{"formula": "ordered Sn₀.₅Ge₀.₅S", "sg": "Pmc2₁", "case": "at T = 300 K", "xc": "r2SCAN+rVV10", "lattice thermal conductivity [W/(m K)]": 2.5, "isotopically pure lattice thermal conductivity [W/(m K)]": 2.6, "lattice thermal conductivity in 100 nm grains [W/(m K)]": 2.0, "lattice thermal diffusivity [mm²/s]": 1.5, "isochoric heat capacity [MJ/(m³ K)]": 1.72, "heat capacity weighted anharmonic linewidth percent of frequency": 2.1}
{"formula": "MgTiTeO6", "sg": "P-31c", "case": "at 300 K", "xc": "DFT-r2SCAN", "lattice thermal conductivity [W/(m K)]": 7.2, "isotopically pure lattice thermal conductivity [W/(m K)]": 7.3, "lattice thermal conductivity in 100 nm grains [W/(m K)]": 4.9, "lattice thermal diffusivity [mm²/s]": 2.7, "isochoric heat capacity [MJ/(m³ K)]": 2.67, "heat capacity weighted anharmonic linewidth percent of frequency": 2.1}
{"formula": "Ni1 O5 Ti2", "sg": "C2/c", "case": "at T = 600 K", "xc": "r2SCAN+U", "lattice thermal conductivity (a) [W/(m K)]": 4.4, "lattice thermal conductivity (b) [W/(m K)]": 4.3, "lattice thermal conductivity (c) [W/(m K)]": 5.0}
{"formula": "Al2 S1 Se3 Zn1", "sg": "P1", "case": "at T = 600 K", "xc": "DFT-r2SCAN", "lattice thermal conductivity (a) [W/(m K)]": 4.5, "lattice thermal conductivity (b) [W/(m K)]": 4.5, "lattice thermal conductivity (c) [W/(m K)]": 5.2}
{"formula": "Ca1 K2 Se4 Th1", "sg": "P2/m", "case": "at T = 600 K", "xc": "r2SCAN+rVV10", "lattice thermal conductivity [W/(m K)]": 1.3, "isotopically pure lattice thermal conductivity [W/(m K)]": 1.3, "lattice thermal conductivity in 100 nm grains [W/(m K)]": 1.1, "lattice thermal diffusivity [mm²/s]": 0.98, "isochoric heat capacity [MJ/(m³ K)]": 1.36, "heat capacity weighted anharmonic linewidth percent of frequency": 3.5}
{"formula": "MnPt3O6", "sg": "Cmmm", "case": "at 300 K", "xc": "r2SCAN+U", "lattice thermal conductivity (a) [W/(m K)]": 31, "lattice thermal conductivity (b) [W/(m K)]": 23, "lattice thermal conductivity (c) [W/(m K)]": 41}
{"formula": "Ni1 O6 Sb1 Sr2", "sg": "I4/m", "case": "at T = 300 K", "xc": "r2SCAN+U", "lattice thermal conductivity [W/(m K)]": 3.6, "isotopically pure lattice thermal conductivity [W/(m K)]": 3.6, "lattice thermal conductivity in 100 nm grains [W/(m K)]": 2.9, "lattice thermal diffusivity [mm²/s]": 1.3, "isochoric heat capacity [MJ/(m³ K)]": 2.77, "heat capacity weighted anharmonic linewidth percent of frequency": 3.3}
{"formula": "B2 Ge1 Mg1 O6", "sg": "R-3", "case": "at T = 300 K", "xc": "DFT-r2SCAN", "lattice thermal conductivity (a) [W/(m K)]": 22, "lattice thermal conductivity (b) [W/(m K)]": 22, "lattice thermal conductivity (c) [W/(m K)]": 13}
{"formula": "CaBiSbO6", "sg": "P-31c", "case": "at 300 K", "xc": "DFT-r2SCAN", "lattice thermal conductivity (a) [W/(m K)]": 9.2, "lattice thermal conductivity (b) [W/(m K)]": 9.2, "lattice thermal conductivity (c) [W/(m K)]": 3.6}
{"formula": "La2 O7 Pd2", "sg": "Fd-3m", "case": "at T = 300 K", "xc": "DFT-r2SCAN", "lattice thermal conductivity [W/(m K)]": 8.5, "isotopically pure lattice thermal conductivity [W/(m K)]": 8.6, "lattice thermal conductivity in 100 nm grains [W/(m K)]": 5.1, "lattice thermal diffusivity [mm²/s]": 3.4, "isochoric heat capacity [MJ/(m³ K)]": 2.48, "heat capacity weighted anharmonic linewidth percent of frequency": 1.6}
{"formula": "ordered In₀.₇₅Ga₀.₂₅Sb", "sg": "P-43m", "case": "at T = 600 K", "xc": "r2SCAN+rVV10", "lattice thermal conductivity [W/(m K)]": 5.0, "isotopically pure lattice thermal conductivity [W/(m K)]": 5.0, "lattice thermal conductivity in 100 nm grains [W/(m K)]": 2.7, "lattice thermal diffusivity [mm²/s]": 4.0, "isochoric heat capacity [MJ/(m³ K)]": 1.24, "heat capacity weighted anharmonic linewidth percent of frequency": 2.1}
{"formula": "zircon ErVO₄", "case": "at T = 600 K", "xc": "DFT-r2SCAN", "lattice thermal conductivity (a) [W/(m K)]": 3.6, "lattice thermal conductivity (b) [W/(m K)]": 3.6, "lattice thermal conductivity (c) [W/(m K)]": 4.6}